{"formula": "BaGa2Ni3", "sg": "P6/mmm", "xc": "r2SCAN meta-GGA", "intrinsic resistivity at 300 K [μΩ-cm]": 20.8}
{"formula": "AlIrMgZr", "sg": "F-43m", "xc": "DFT (PBEsol)", "V/N [Å³ per atom]": 16.3}